Simulation summary

ZrCrP(0 0 1) surface (Pnma), terminated by Zr over P by r2SCAN -> sphere-integrated magnetic moment of the topmost chromium atoms 3.14 μB